DFT results

cubic LuCu₆O₈Br (#225) by HSE06 -> theoretical gap of one spin 2.40 eV
monoclinic Mn₃OF₅ (#12) by HSE06 -> theoretical gap of one spin 6.41 eV
trigonal FeOs₂O₈ (#147) by HSE06 -> theoretical gap of one spin 3.90 eV
rhombohedral Ba₆H₈S (#148) by HSE06 -> theoretical gap of one spin 3.66 eV
cubic RbNpS₃ (#221) by HSE06 -> theoretical gap of one spin 3.39 eV
rhombohedral Ag₇NiF₁₂ (#148) by HSE06 -> theoretical gap of one spin 3.53 eV
monoclinic NaFeTc₂O₈ (#12) by HSE06 -> theoretical gap of one spin 3.84 eV
trigonal Pt₂ScO₆ (#162) by HSE06 -> theoretical gap of one spin 3.62 eV